First-principles data

Within r2SCAN+rVV10, Ba2CuAg (space group R3m) is found to have a G-modulus of 7.6 GPa, an elastic modulus of 20.0 GPa, a Poisson's ratio ν of 0.32, a ρ of 4.89 g/cm3, a bulk modulus B of 17.4 GPa and a universal elastic anisotropy index of 2.0.

Within r2SCAN+rVV10, AlAs(110)/ZnGeAs2(110), lattice match 4 is found to have an ideal work of separation of 0.98 J/m2, a shortest interatomic distance across the interface of 2.38 Å and an interfacial dipole of -0.08 eV.

VRbCl3 (space group P6_3/mmc, #194) was studied in r2SCAN+U+rVV10, where its mean V spin moment together with the spin it induces in its surroundings equals 3 μB.

Within r²SCAN, Al3ScO6 (space group Pbca, #61) is found to have a V/N of 10.6 A^3/atom.

Mg2BaSeS2 (space group Immm, #71) (+1.5% uniaxial deformation along [001]) was studied in LDA, where its calculated smallest direct gap equals 1.495 eV.

Within r²SCAN, FeZr2Hf (space group C2/m, #12) is found to have a shortest Zr–Fe bond length of 2.60 Å and a shortest Hf–Fe bond length of 2.66 Å.

Cs2MnF4 (cesium tetrafluoromanganate(II)) (space group I4/mmm, #139) (gap: HSE06, wavelength: 589, thickness: 500) was studied in r2SCAN+U, where its calculated Kane energy at the minimum direct band gap equals 0.00 eV.

Pd3Cu2O8 (space group Pmn2_1, #31) was studied in r2SCAN+U, where its site magnetic moment (max.) equals 0.68 μB, its μ0M equals 0.00 T and its E(lowest non-FM order) − E(FM) equals -5 meV per magnetic atom.

Within r²SCAN, LaGeS3 (space group P2_1/c, #14) (for T = 600 K) is found to have a frequency at 50% cumulative lattice thermal conductivity for 100 nm grains of 39 cm-1 and a frequency at 90% cumulative lattice thermal conductivity for 100 nm grains of 92 cm-1.

CrLi5I8 (space group Cmmm, #65) was studied in r2SCAN+U+rVV10 shifted to the HSE06 gap, where its calculated optical absorption onset relative to Eg equals 0.19 eV, its photon energy at which the direct absorption coefficient reaches 10 μm⁻¹ equals 2.37 eV, its linear absorption coefficient (direct transitions, 589 nm) equals 0.00 per μm and its ideal solar cell efficiency for a 0.5 μm thick absorber with direct absorption only equals 15.9 %.

Within r²SCAN, MgAg6F12 (space group R-3, #148) is found to have a shortest Mg–F bond length of 1.99 Å and a shortest Ag–F bond length of 2.16 Å.

CuPdMnGe2 (space group I-4m2, #119) was studied in LDA, where its total magnetic moment per atom equals 0.67 Bohr magnetons per atom.

NiCuMoTi3 (space group I4/mmm, #139) (under biaxial strain of -1% in the (110) plane) was studied in HSE06, where its V/N equals 14.4 A^3/atom.

Within r²SCAN, LaNi3PtIn6 (space group Amm2) is found to have a calculated band-gap energy of 0.00 eV.

Antisite silicon on the magnesium sublattice in diopside (calcium magnesium disilicate) (space group C2/c, #15) (defect formation energy minimized over growth conditions) was studied in r2SCAN with HSE06 band edges (remark: further charges may be stable), where its defect formation energy with EF halfway between the VBM and CBM equals 0.95 eV.

Within r²SCAN, Cr3Mo2B2 (space group C2/m, #12) is found to have a largest sphere-integrated spin magnetisation of 1.40 μB.